DFT (r2SCAN) run on orthorhombic Ga8Rh3Er3 (Immm) finished: resistivity times mean free path along worst axis = 29.9 ×10⁻¹⁶ Ω m²
DFT (r2SCAN) run on monoclinic Cu3PdSr3 (C2/m) finished: resistivity times mean free path along worst axis = 35.9 ×10⁻¹⁶ Ω m²
DFT (r2SCAN) run on Ni2PtGe (P4/mmm) finished: resistivity times mean free path along worst axis = 23.8 ×10⁻¹⁶ Ω m²
r2SCAN+rVV10 run on Co3IrSe8 (C2/m) finished: resistivity times mean free path along worst axis = 25.9 ×10⁻¹⁶ Ω m²
DFT (r2SCAN) run on tetragonal Mn3Ge finished: resistivity times mean free path along worst axis = 15.0 ×10⁻¹⁶ Ω m², spin polarisation of current = -50 %
DFT (r2SCAN) run on ErZrSb (I4/mmm) finished: resistivity times mean free path along worst axis = 24.2 ×10⁻¹⁶ Ω m², spin polarisation of current = 15 %
DFT (r2SCAN) run on orthorhombic ZnNiY2 (Amm2) finished: resistivity times mean free path along worst axis = 21.4 ×10⁻¹⁶ Ω m²
DFT (r2SCAN) run on Sr2IrIn8 (P4/mmm) finished: resistivity times mean free path along worst axis = 30.9 ×10⁻¹⁶ Ω m²